HSE06 hybrid DFT run on triclinic Hg6Zn3TeS5Se3 (P1), close dopant pair finished: shortest distance between the two Te atoms = 3.995 Å